At the PBEsol level, TaTiGe2 (#71) shows a conventional cell volume (Z = 2) of 127.7 Å³. According to r²SCAN, AgBSe2 (#122) has a conventional cell volume of 305.8 Å³ and a number of atoms in the cell of 16. According to HSE06, Nb2MoRu4Ir (#123) has a conventional cell volume (8 atoms) of 116.9 Å³. At the PBEsol level, NaPbSb (#129) shows a conventional cell volume of 198.2 Å³, a number of atoms in the cell of 6 and a volume per atom of 33.03 Å³. At the PBE level, CuGaSSe (#39) shows a conventional cell volume (Z = 8) of 678.8 Å³. At the PBE level, AuCuO (#67) shows a conventional cell volume of 191.3 Å³, a number of atoms in the cell of 12 and a volume per atom of 15.94 Å³. At the r²SCAN level, Cu2InSn2 (#129) shows a conventional cell volume (Z = 2) of 209.1 Å³. At the r²SCAN level, HgPbP14 (#62) shows a conventional cell volume (Z = 4) of 1443 Å³. According to PET-OMat-S (machine-learned potential), TaCoCu (#74) has a conventional cell volume of 158.3 Å³ and a number of atoms in the cell of 12. According to PET-MAD-S 1.6 (machine-learned potential), TaAs (#109) has a conventional cell volume (8 atoms) of 138.6 Å³. At the r2SCAN+rVV10 level, CuS (#129) shows a conventional cell volume (4 atoms) of 68.04 Å³. At the MACE-MPA-0 (machine-learned potential) level, Zn2Cd3S3Se2 (#44) shows a conventional cell volume of 501.7 Å³ and a number of formula units Z of 2. At the PBEsol level, Sn7S5Se2 (#12) shows a conventional cell volume (Z = 2) of 683.4 Å³. At the PBE level, CsGaOS (#25) shows a conventional cell volume of 95.87 Å³ and a number of formula units Z of 1. According to PBEsol, In3Ga3P5Bi (#8) has a conventional cell volume (Z = 2) of 585.4 Å³. At the GFN1-xTB (tight binding) level, Ga7NAs6 (#146) shows a conventional cell volume (hexagonal axes) of 925.6 Å³ and a number of formula units Z of 3. According to PBE, Cs4Na2Se3 (C2/m) has a conventional cell volume (36 atoms) of 1432 Å³. At the r2SCAN+rVV10 level, CrV2Te3 (#193) shows a conventional cell volume (12 atoms) of 272.4 Å³. At the r²SCAN level, Ho5Ni2Bi (#140) shows a conventional cell volume (32 atoms) of 773.8 Å³ and a volume per atom of 24.18 Å³. At the PET-OMAD-S (machine-learned potential) level, PdAgO2 (#10) shows a conventional cell volume of 103.8 Å³ and a number of atoms in the cell of 8. At the r2SCAN+U level, Cu2RhF6 (#58) shows a conventional cell volume (Z = 2) of 230.6 Å³. At the r2SCAN+rVV10 level, Pb2Bi2O4Te (#12) shows a conventional cell volume of 369.7 Å³, a number of formula units Z of 2 and a volume per atom of 20.54 Å³. According to r²SCAN, Rb3TaTe4 (I-43m) has a conventional cell volume (16 atoms) of 698.4 Å³. According to r²SCAN, Ba3HfSn2O9 (P4/mmm) has a conventional cell volume of 213.6 Å³ and a number of atoms in the cell of 15. According to r²SCAN, Co2ICl3 (#5) has a conventional cell volume (12 atoms) of 355.6 Å³. At the vdW-DF-cx level, NICl (#2) shows a conventional cell volume of 165.9 Å³ and a number of formula units Z of 2. According to r2SCAN+rVV10, InAlN2 (#122) has a conventional cell volume (16 atoms) of 202.2 Å³. According to r2SCAN+rVV10, YMg2O2(PO4) (#15) has a conventional cell volume of 479.2 Å³, a number of formula units Z of 4 and a volume per atom of 11.98 Å³. According to LDA, InGa2As2Bi (#156) has a conventional cell volume (Z = 1) of 160.2 Å³ and a volume per atom of 26.71 Å³. At the r²SCAN level, ZrPtGe (#62) shows a conventional cell volume (12 atoms) of 205.5 Å³ and a volume per atom of 17.13 Å³. According to r²SCAN, BiBe26Se27 (F-43m) has a conventional cell volume of 3860 Å³ and a number of atoms in the cell of 216. According to r²SCAN, La2Cu2In (Pbam) has a conventional cell volume of 487.6 Å³ and a number of atoms in the cell of 20.